Sn3S5Se (P3m1) was studied in HSE06+D3(BJ), where its volume of the unit cell (9 atoms) equals 194.9 Å³.
Ag3NbBr2Cl6 (C2/m) was studied in r²SCAN+rVV10, where its volume of the unit cell equals 602.9 Å³ and its number of formula units Z equals 2.
Within r2SCAN meta-GGA, Ca5Mg (Cmmm, no. 65) is found to have a volume of the unit cell (Z = 2) of 466.0 Å³.
PRu4Si (Pmn2_1, no. 31) was studied in r2SCAN meta-GGA, where its volume of the unit cell equals 159.0 Å³ and its number of formula units Z equals 2.
Au4Ge4BiSb3 (P3m1) was studied in r2SCAN meta-GGA, where its volume of the unit cell (12 atoms) equals 267.7 Å³ and its volume per atom equals 22.31 Å³.
SbVO4 (Cmc21) was studied in DFT (PBEsol), where its volume of the unit cell (24 atoms) equals 299.0 Å³.
CuIrPtZr (Pmmm, no. 47) was studied in r2SCAN meta-GGA, where its volume of the unit cell (Z = 1) equals 61.20 Å³ and its volume per atom equals 15.30 Å³.
Ba8HfTi7O24 (I4mm) was studied in r2SCAN meta-GGA, where its volume of the unit cell equals 1051 Å³ and its number of formula units Z equals 2.